Within r2SCAN+U, monoclinic NiPu2O8 (space group C2/m, monoclinic) is found to have a volume of the conventional unit cell (22 atoms) of 273.5 Å³.
Within MACE-MPA-0 (machine-learned potential), ZrTaSi (space group P-62m) is found to have a unit cell volume (Z = 3) of 160.6 Å³.
trigonal LiSbTe2 (space group P-3m1, trigonal) was studied in DFT (PBE), where its cell volume equals 117.0 Å³ and its number of atoms in the cell equals 4.
Within DFT (PBEsol), rhombohedral Cs3TaSeTe3 (space group R3m, rhombohedral) is found to have a unit-cell volume (hexagonal axes, Z = 3) of 1077 Å³.
Within TM, cubic SiPt (space group Pm-3m, cubic) is found to have a cell volume V of 28.03 Å³, a number of formula units Z of 1 and a volume per atom of 14.02 Å³.
Within PET-MAD-S 1.6 (machine-learned potential), Zn5STe4 (space group R3m) is found to have a unit cell volume (hexagonal axes) of 800.8 Å³ and a number of atoms in the cell of 30.
Within MACE-MPA-0 (machine-learned potential), Ba2TiMnO6 (space group P4/mmm) (remark: not the ground state) is found to have a volume of the unit cell of 129.7 Å³ and a number of atoms in the cell of 10.
Within PET-OMat-S (machine-learned potential), ScTiRe4 (space group F-43m) is found to have a cell volume V of 406.1 Å³ and a number of atoms in the cell of 24.
monoclinic Ca2CdO3 (space group C2/m, monoclinic) was studied in r2SCAN+rVV10, where its unit-cell volume equals 319.9 Å³, its number of atoms in the cell equals 24 and its volume per atom equals 13.33 Å³.
Within MACE-MPA-0 (machine-learned potential), GeSi5 (space group Pm) is found to have a unit cell volume of 250.4 Å³ and a number of formula units Z of 2.
Nd2ThPt2 (space group C2/m) was studied in r2SCAN meta-GGA, where its unit cell volume equals 548.0 Å³, its number of formula units Z equals 4 and its volume per atom equals 27.40 Å³.
Rb2Pd3S4 (space group Fddd) was studied in r2SCAN+rVV10, where its conventional cell volume (72 atoms) equals 1734 Å³.
Within PET-OMat-S (machine-learned potential), monoclinic TiV2NbO8 (space group C2/m, monoclinic) is found to have a unit cell volume (Z = 2) of 266.0 Å³ and a volume per atom of 11.08 Å³.
Within DFT (PBE), ZnWO4 (space group P2/c) is found to have a volume of the unit cell of 137.2 Å³ and a number of atoms in the cell of 12.
hexagonal Sc6PtSe2 (space group P-62m, hexagonal) was studied in r2SCAN meta-GGA, where its cell volume equals 181.8 Å³ and its number of atoms in the cell equals 9.
monoclinic Ta3VSe10 (space group Cm, monoclinic) was studied in DFT (PBE), where its unit cell volume equals 841.8 Å³ and its number of formula units Z equals 2.